[r2SCAN] ε-TiH2 (#139): volume of the conventional unit cell = 42.58 Å³, number of atoms in the cell = 6, volume per atom = 7.097 Å³
[vdW-DF-cx] cerussite (PbCO3): volume of the unit cell = 267.0 Å³, number of formula units Z = 4
[MS-B86bl] Ti5WZn2 (I4/mmm): cell volume V = 256.6 Å³, number of formula units Z = 2, volume per atom = 16.04 Å³
[r2SCAN+rVV10] monoclinic Ag2CdGeTe2Se2 (#5): unit cell volume (16 atoms) = 457.6 Å³, volume per atom = 28.60 Å³
[PBEsol] orthorhombic Dy-Y-Ti-Co compound DyYTi4Co4 (#65): unit-cell volume (20 atoms) = 325.9 Å³
[PBE] triclinic Li3Te4NbO12 (#1): cell volume V = 293.0 Å³, number of formula units Z = 1
[r2SCAN+D3(BJ)-ATM] monoclinic ordered ZnS0.25Se0.25Te0.5 (#8): conventional cell volume = 391.3 Å³, number of atoms in the cell = 16
[r2SCAN] monoclinic Cs2Rb2Au2HCl (#10): volume of the unit cell = 320.7 Å³, number of formula units Z = 1